DFT results

- Hf2Pd3Cu3 (R32, No. 155): r2SCAN distance to the convex hull 50 meV/atom, energy of cohesion 5.09 eV atom⁻¹, N(E_F) 0.45 per eV per atom, Sommerfeld constant without mass enhancement 8.48 mJ/(mol K²), density 11.93 g/cm^3, heat of formation with spin-orbit effects included -0.505 eV atom⁻¹
- Mn4AlGeC2 (P-6m2, No. 187): r2SCAN distance to the convex hull 56 meV/atom, energy of cohesion 4.57 eV atom⁻¹, N(E_F) 0.47 per eV per atom, Sommerfeld constant without mass enhancement 8.88 mJ/(mol K²), density 6.38 g/cm^3
- MgCo3Si7 (R-3c): r2SCAN distance to the convex hull 112 meV/atom, energy of cohesion 4.66 eV atom⁻¹, N(E_F) 0.27 per eV per atom, Sommerfeld constant without mass enhancement 7.0 mJ/(mol K²), density 4.72 g/cm^3
- RbMo3Te3 (P6_3/m, No. 176): r2SCAN+rVV10 distance to the convex hull 0.0 meV/atom, energy of cohesion 4.35 eV atom⁻¹, N(E_F) 0.12 per eV per atom, Sommerfeld constant without mass enhancement 2.03 mJ/(mol K²), density 6.51 g/cm^3, heat of formation with spin-orbit effects included -0.578 eV atom⁻¹
- MoNi2Pd6 (C2/m): r2SCAN distance to the convex hull 81 meV/atom, energy of cohesion 4.39 eV atom⁻¹, N(E_F) 1.03 per eV per atom, Sommerfeld constant without mass enhancement 21.78 mJ/(mol K²), density 11.2 g/cm^3
- K4LiCe3Se8 (R-3m, No. 166): r2SCAN+rVV10 distance to the convex hull 27 meV/atom, energy of cohesion 4.27 eV atom⁻¹, N(E_F) 0.92 per eV per atom, Sommerfeld constant without mass enhancement 34.7 mJ/(mol K²), density 4.29 g/cm^3
- Yb2CoRuO6 (P-1, No. 2): r2SCAN+U distance to the convex hull 77 meV/atom, N(E_F) 0.92 per eV per atom, Sommerfeld constant without mass enhancement 21.7 mJ/(mol K²), density 8.68 g/cm^3, heat of formation with spin-orbit effects included -2.376 eV atom⁻¹
- Sc3Ga2 (P4/mbm, No. 127): r2SCAN distance to the convex hull 47 meV/atom, energy of cohesion 4.15 eV atom⁻¹, N(E_F) 0.67 per eV per atom, Sommerfeld constant without mass enhancement 7.85 mJ/(mol K²), density 4.43 g/cm^3